Rb2Li2PuSe4 [C2/m] | r2SCAN+rVV10 | conduction-band density-of-states effective mass 8.5 m_0 | conduction band effective density of states N_c at room temperature 6.2e+20 cm^-3 | gap to the next-higher conduction band in the same spin channel 0.02 eV | hole eff. mass 1.7 m_0 | hole DOS effective mass 2.2 m_0 | N_V (300 K) 8.1e+19 cm^-3
TlGeBrF6 [P1] | DFT-r2SCAN | conduction-band density-of-states effective mass 0.56 m_0 | conduction band effective density of states N_c at room temperature 1.1e+19 cm^-3 | hole eff. mass 18 m_0 | hole DOS effective mass 22 m_0 | N_V (300 K) 2.6e+21 cm^-3 | energy separation ΔE to the next valence band 0.37 eV
Ga4SnSb2Se [I-42m] | r2SCAN+rVV10 | conduction-band density-of-states effective mass 0.046 m_0 | conduction band effective density of states N_c at room temperature 2.5e+17 cm^-3 | energy separation to the next conduction band 0.64 eV | hole eff. mass 0.33 m_0 | hole DOS effective mass 0.47 m_0 | N_V (300 K) 8.1e+18 cm^-3
C6H4Cl4GaNSTe [P-1] | r2SCAN+rVV10 | conduction-band density-of-states effective mass 5.4 m_0 | conduction band effective density of states N_c at room temperature 3.2e+20 cm^-3 | energy separation to the next conduction band 0.51 eV | hole eff. mass 2.0 m_0 | hole DOS effective mass 3.6 m_0 | N_V (300 K) 1.7e+20 cm^-3
C12H10Cl2N6S2Zn [C2/c] | r2SCAN+rVV10 | conduction-band density-of-states effective mass 4.6 m_0 | conduction band effective density of states N_c at room temperature 2.4e+20 cm^-3 | energy separation to the next conduction band 0.00 eV | hole eff. mass 4.0 m_0 | hole DOS effective mass 5.6 m_0 | N_V (300 K) 3.3e+20 cm^-3
CaPuO2I [P21/m] | DFT-r2SCAN | conduction-band density-of-states effective mass 7.9 m_0 | conduction band effective density of states N_c at room temperature 5.6e+20 cm^-3 | gap to the next-higher conduction band in the same spin channel 0.28 eV | hole DOS effective mass 29 m_0 | N_V (300 K) 4e+21 cm^-3 | separation of the two highest valence bands in the VBM spin channel 0.00 eV
PbBiO(PO4) [P-1] | DFT-r2SCAN | conduction-band density-of-states effective mass 0.91 m_0 | conduction band effective density of states N_c at room temperature 2.2e+19 cm^-3 | energy separation to the next conduction band 0.39 eV | hole eff. mass 3.4 m_0 | hole DOS effective mass 5.4 m_0 | N_V (300 K) 3.1e+20 cm^-3
Cs2LiAmI6 [Fm-3m] | r2SCAN+rVV10 | conduction-band density-of-states effective mass 1.8 m_0 | conduction band effective density of states N_c at room temperature 5.8e+19 cm^-3 | gap to the next-higher conduction band in the same spin channel 3.24 eV | energy of the opposite-spin conduction band minimum above the CBM 2.88 eV | hole eff. mass 1.5 m_0 | hole DOS effective mass 3.5 m_0
CuSb2Xe2F16 [P21/c] | r2SCAN+rVV10 | conduction-band density-of-states effective mass 10 m_0 | conduction band effective density of states N_c at room temperature 7.9e+20 cm^-3 | gap to the next-higher conduction band in the same spin channel 0.00 eV | energy of the opposite-spin conduction band minimum above the CBM 1.47 eV | hole eff. mass 38 m_0 | hole DOS effective mass 11 m_0
K3Np2O5F2 [I4/mmm] | DFT-r2SCAN | conduction-band density-of-states effective mass 6.3 m_0 | conduction band effective density of states N_c at room temperature 4e+20 cm^-3 | gap to the next-higher conduction band in the same spin channel 0.00 eV | energy of the opposite-spin conduction band minimum above the CBM 0.60 eV | hole eff. mass 7.7 m_0 | hole DOS effective mass 5.5 m_0
BeAlH5 [C2/c] | DFT-r2SCAN | conduction-band density-of-states effective mass 0.60 m_0 | conduction band effective density of states N_c at room temperature 1.2e+19 cm^-3 | energy separation to the next conduction band 1.27 eV | hole eff. mass 1.2 m_0 | hole DOS effective mass 2.2 m_0 | N_V (300 K) 8e+19 cm^-3
K3ReClF6 [P4/mbm] | DFT-r2SCAN | conduction-band density-of-states effective mass 16 m_0 | conduction band effective density of states N_c at room temperature 1.6e+21 cm^-3 | gap to the next-higher conduction band in the same spin channel 0.00 eV | energy of the opposite-spin conduction band minimum above the CBM 1.45 eV | hole eff. mass 48 m_0 | hole DOS effective mass 27 m_0